First-principles data

| Compound | Space group | Case | experiment | Theory | Remark | Result |
|---|---|---|---|---|---|---|
| Al2Ti | #141 | for T = 600 K | - | r²SCAN | - | cubic anharmonicity of the forces at classical thermal amplitudes as a percentage of the harmonic term 18; percentage share of four-phonon interactions in the scattering of heat-conducting phonons 16; wave-like tunneling share of κL in percent 6 |
| Tm2ZnS4 | Pnma | at 300 K | - | r²SCAN | - | upper cut-off frequency enclosing 50% of the integrated spectral thermal conductivity κ(ω) for 100 nm grains 44 cm⁻¹; upper cut-off frequency enclosing 90% of the integrated spectral thermal conductivity κ(ω) for 100 nm grains 101 cm⁻¹ |
| Ga3Ge2IrLa3 | #189 | - | - | r²SCAN | - | bulk elastic modulus 79 GPa |
| B3LiN6Sr4 | #229 | - | - | r²SCAN | - | ⟨ħω_LO⟩ 31 meV |
| Br4CrFr2 | #139 | - | - | r2SCAN+U+rVV10 | - | net magnetization 0.57 μB/atom |
| MgMn4Si4Sm3 | #99 | - | - | r²SCAN | - | bulk elastic modulus 76 GPa |
| Ca2Mg2NiAs3 | P63/mmc | - | - | r²SCAN | - | net magnetization 0.06 μB/atom |
| Al2O12Si4 | #2 | for T = 300 K | - | r2SCAN+rVV10 | - | median vg (heat carriers, highest-κ direction) 3.7 km/s; median τph (heat carriers, highest-κ direction) 8.5 ps |
| Ir3Zr5 | #193 | - | - | r²SCAN | - | single-crystal elastic constant C11 257 GPa; single-crystal elastic constant C12 159 GPa; single-crystal elastic constant C13 122 GPa; single-crystal elastic constant C33 214 GPa; single-crystal elastic constant C44 48.5 GPa |
| Cd2GeO4 | I4/mmm | - | Cd2GeO4 (amorphous): optical gap = 3.4 eV | BEEF-vdW | - | calculated E_gap 0.46 eV |
| a-Hf-Ti-O (cation ratio Hf:Ti = 93:7) | - | - | - | r2SCAN+rVV10 | a learned potential made the glass; this method failed its lab check; its conductivities tend to be low | Allen–Feldman (AF) thermal conductivity at room temperature 0.850 W/(m·K); thermal diffusivity κ/(ρc) at room temperature 0.334 mm²/s |
| As4Hf3Pd4 | #6 | - | - | HSE06+SOC | - | σ3/τ (undoped, 300 K) 9.9 ×10¹⁸ per Ω m s; σ3/τ (undoped, 600 K) 11 ×10¹⁸ per Ω m s; σ3/τ (undoped, 900 K) 12 ×10¹⁸ per Ω m s |